Ba3Hf2O7 (I4/mmm, tetragonal), Al-for-Hf substitution (Al_Hf) by r²SCAN with HSE06 band edges (remark: further charges may be stable) -> 300 K emission peak width (FWHM) for capture of a CBM electron by the 0 charge state 0.61 eV
zircon-type LuVO4 (I4_1/amd, tetragonal), F-for-O substitution (F_O) by r²SCAN with HSE06 band edges (remark: further charges may be stable) -> emission bandwidth at 300 K for hole capture by a center of charge 0 0.72 eV
Ca4P6O19 (P-1, triclinic), S-for-O substitution (S_O), atomic position 2i: 0.18, 0.97, 0.44 by r²SCAN with HSE06 band edges -> 300 K emission peak width (FWHM) for capture of a CBM electron by the +1 charge state 0.73 eV
AgZnVO4 (I-4, tetragonal), interstitial H (H_i) by r²SCAN with HSE06 band edges -> emission bandwidth at 300 K for hole capture by a center of charge 0 0.61 eV
Al4CO4 (Cmc21), Mg on Al's site, site 4a at 0 0.06 0 by r²SCAN with HSE06 band edges (remark: further charges may be stable) -> 300 K emission peak width (FWHM) for capture of a CBM electron by the 0 charge state 0.65 eV
BaGa4O7 (Pmn2_1, orthorhombic), native Ga interstitial (Ga_i) by r²SCAN with HSE06 band edges (remark: further charges may be stable) -> 300 K emission peak width (FWHM) for capture of a CBM electron by the +3 charge state 0.71 eV
nordenskiöldine (CaSn(BO3)2), Ca-on-Sn antisite defect (Ca_Sn) by r²SCAN with HSE06 band edges (remark: further charges may be stable) -> 300 K emission peak width (FWHM) for capture of a CBM electron by the -1 charge state 0.82 eV
KNa2P3O9 (P-1), Cl on O's site, site 2i at 0.39 0.11 0.23 by r²SCAN with HSE06 band edges -> emission bandwidth at 300 K for hole capture by a center of charge -1 0.86 eV